DFT results

Formula, Space group, Functional, Magnetic moment per atom [μB per atom]
Ni2O6ReV, "R3, no. 146", r2SCAN, 0.0
Br2NaRb, "R-3m, no. 166", r2SCAN+rVV10, 0.0